Simulation summary

| crystal | symmetry | case | method | remark | result |
|---|---|---|---|---|---|
| HfPdNiAl | F-43m | - | rSCAN | - | average volume per atom 15.1 Å³ per atom |
| ilmenite-type zinc metatitanate(10-17) surface | R-3 | - | DFT-r2SCAN | - | surface energy γ 0.84 J m⁻² |
| La2YSbO7 | Imma | hole carriers | HSE06 + spin-orbit coupling | - | maximum power factor divided by relaxation time at 300 K 6.3 ×10¹⁰ W/(m K² s); maximum power factor divided by relaxation time at 600 K 12 ×10¹⁰ W/(m K² s); maximum power factor divided by relaxation time at 900 K 15 ×10¹⁰ W/(m K² s) |
| 1T-titanium disulfide | - | sulfur self-interstitial (S_i) | r²SCAN+rVV10 with HSE06 band edges | further charges may be stable | transition level ε(+4/0) measured from the VBM 0.40 eV; transition level ε(+4/0) measured down from the CBM 0.22 eV |
| HgCdSeS | R3m | - | r²SCAN+rVV10 | - | stiffness coefficient c11 81.7 GPa; stiffness coefficient c12 47.8 GPa; stiffness coefficient c13 43.4 GPa; stiffness coefficient c33 86.3 GPa; stiffness coefficient c44 12.0 GPa; stiffness coefficient c14 -6.8 GPa |
| Sr2Pd4AuSb3 | P-4m2 | 121Sb Mössbauer spectroscopy | DFT-r2SCAN | - | mean isomer shift δ with respect to InSb 1.11 mm/s |
| Ba2Co(BO3)2 | C2/m | - | r²SCAN+U | - | splitting between the top valence band and the next same-spin band 0.22 eV |
| In2Ga2TeSe3Cl4 | P1 | - | DFT-HSE06 | - | calculated lowest direct bandgap 3.12 eV; mass per unit volume 3.81 g/cm³; decomposition energy (negative if stable) 18 meV atom⁻¹ |
| Pd2RhS4 | Imma | - | DFT-r2SCAN | - | V_zz(Rh) -4.33 ×10²¹ V/m²; asymmetry parameter of the electric field gradient at Rh 0.18 |
| SrAl4O7 | Pnma | temperature: 300 | DFT-HSE06 | - | HSE06-BTE ratio of four-phonon to total scattering for heat-conducting modes at T = 300 K 7.7 %; Λ at κ_cum/κ_L = 0.5 (HSE06 phonon BTE, 300 K) 8.0 nm |
| CdInPS(11-20) surface | R3m | top layer CdInPS, then CdInPS | r²SCAN+rVV10 | - | surface energy γ 0.70 J m⁻² |
| Ca3In2As4 | Pnnm | vacant calcium site (Va_Ca), 4g site at (0.28, 0.2, 0), under growth conditions most favorable to the defect | r²SCAN+rVV10 with HSE06 band edges | - | formation energy (E_F = E_g/2) 0.98 eV |
| Cs2Pm2US6 | C2/m | - | r²SCAN+rVV10 | 4f levels left out | E_above_hull 13 meV atom⁻¹; mass per unit volume 4.58 g/cm³; net non-4f magnetic moment 0.00 μB per formula unit; formation energy E_f calculated with spin–orbit coupling (SOC) -2.037 eV per atom |
| La2Pt3ZnGe4 | P-4m2 | - | DFT-r2SCAN | - | ρ × λ (worst axis) 34.8 ×10⁻¹⁶ Ω m² |
| TiAuP | Pnma | - | r²SCAN+rVV10 | - | mass per unit volume 9.46 g/cm³; decomposition energy (negative if stable) 310 meV atom⁻¹; cohesion energy 4.67 eV per atom; total density of states (TDOS) at E_F 0.20 per eV per atom |
| BiIn2SbO8 | Cmmm | T/K = 300 | DFT-r2SCAN | - | upper cut-off frequency enclosing 50% of the integrated spectral thermal conductivity κ(ω) for 100 nm grains 104 cm^-1; upper cut-off frequency enclosing 90% of the integrated spectral thermal conductivity κ(ω) for 100 nm grains 241 cm^-1 |
| Ba2Ir3AgSn4 | P-4m2 | 193Ir Mössbauer spectroscopy | DFT-r2SCAN | - | mean isomer shift δ with respect to metallic iridium 0.05 mm/s |
| Ba3Pt2ZrO9 | P6_3/mmc | electron carriers | HSE06 + spin-orbit coupling | - | Seebeck coefficient at 300 K and a carrier concentration of 1e+18 cm⁻³ -639 μV/K; Seebeck coefficient at 300 K and a carrier concentration of 1e+19 cm⁻³ -443 μV/K; Seebeck coefficient at 300 K and a carrier concentration of 1e+20 cm⁻³ -262 μV/K; Seebeck coefficient at 300 K and a carrier concentration of 1e+21 cm⁻³ -128 μV/K |
| I4/mcm FeSn2(110) covered by Fm-3m Pt(111) | - | - | r²SCAN+rVV10 | - | interfacial work of separation 2.90 J m⁻²; smallest cross-interface atomic separation 2.61 Å; ΔΦ (Pt relative to FeSn2) 1.30 eV |
| MgGaAlTe4 | I-4 | - | r²SCAN+rVV10 | - | E_above_hull 2 meV atom⁻¹; cohesion energy 3.29 eV per atom; mass per unit volume 4.66 g/cm³; formation energy E_f calculated with spin–orbit coupling (SOC) -0.620 eV per atom |
| BaCd2F7 | I4/mmm | - | DFT-r2SCAN | - | cadmium site moment 0.03 μB |
| Th6Mn23-type Y6Fe23(100) surface | - | - | DFT-r2SCAN | on the Fe side of (100), next to Fe | E_FS(CH4 dissociation, adjacent fragments, r²SCAN) -0.20 eV |
| Ni2SbP | P21/c | - | r²SCAN+rVV10 | - | formation energy per atom -0.35 eV per atom |
| Ni2In3(11-20) surface | P-3m1 | top layer Ni2In3, then Ni2In3 | DFT-r2SCAN | - | surface energy γ 1.08 J m⁻² |